First-principles data

At the r2SCAN+U+rVV10 level, MoC4O4F6 (space group P-1, #2) shows a unit-cell volume (30 atoms) of 379.8 Å³.